DFT results

Q: What does r2SCAN give for Zr6Co2Rh in Immm, no. 71?
A: The unscreened plasma energy of free electrons is 2.04 eV, the least unscreened plasma energy over polarisations is 1.78 eV, the lowest plasmon is 16.62 eV, the plasmonic quality −ε1/ε2 at 633 nm is 0.01, the sunlight absorbed by an opaque piece is 40 % and the daylight through a 10 nm film is 18 %.

Task: estimate the r2SCAN result for Ba3Zn2Sn2 in C2/m, no. 12.
Answer: volume 35.1 Å³/atom